Calculated properties

With r²SCAN, we obtain for K2B2S3O13 in C2 a cell volume V of 540.4 Å³ and a number of formula units Z of 2.
Calculations on CuNbO3 in R-3c with GGA-PBE yield a cell volume V (hexagonal axes) of 337.7 Å³, a number of formula units Z of 6 and a volume per atom of 11.26 Å³.